First-principles data

amorphous In88Si12 oxide by r2SCAN+rVV10 (remark: a learned potential made the glass) => 300 K min. thermal conductivity (Cahill-Pohl) 0.86 W/m-K, high-temperature k_min from the Cahill model 0.95 W/m-K, longitudinal elastic wave speed 4.73 km s⁻¹, transverse speed of sound 2.39 km s⁻¹
non-crystalline C27Si73 (ρ = 2.223 g/cm³) by r2SCAN+rVV10 (remark: a learned potential made the glass) => 300 K min. thermal conductivity (Cahill-Pohl) 1.2 W/m-K, high-temperature k_min from the Cahill model 1.4 W/m-K, longitudinal elastic wave speed 7.70 km s⁻¹, transverse speed of sound 4.91 km s⁻¹